DFT results

Formula, Symmetry, System, Functional, Result
Cs2 H4 K1 Na1, "P2/m, No. 10", -, DFT (r2SCAN), electron effective mass 0.51 electron masses
Al2TeO6, P42/mnm, (201) surface, r²SCAN+rVV10, surface energy 1.94 J/m²
Co3 Ga8 Y3, "Immm, No. 71", -, DFT (r2SCAN), formation energy -0.51 eV per atom
C₈H₃₂Mg₂N₂O₂₄, "P-1, No. 2", -, r²SCAN+rVV10, volume 8.6 Å³ per atom
Ag2 Cl6 K1 Mn1, "P1, No. 1", -, r²SCAN+U+rVV10, plasma frequency 0.68 eV; rms Fermi velocity 1.68 ×10⁵ m/s; resistivity times mean free path 192 ×10⁻¹⁶ Ω m²; lowest plasma frequency 0.64 eV; highest plasma frequency 0.73 eV; resistivity times mean free path along best axis 171 ×10⁻¹⁶ Ω m²
Mo2 Ta1 Zr1, "Fm-3m, No. 225", -, MACE-MPA-0 (machine-learned potential), longitudinal speed of sound in a polycrystal 4.916 km/s; transverse speed of sound in a polycrystal 1.812 km/s; elastic Debye temperature 234.4 K
Ca1 Cl6 Si1, "Fm-3m, No. 225", -, GLLB-SC, calculated smallest direct gap 5.017 eV
IGZO, "P2/m, No. 10", "oxygen–zinc divacancy (V_{O}–V_{Zn}), an ordered alloy", hybrid DFT (HSE06), net spin moment (charge 0) 0 μB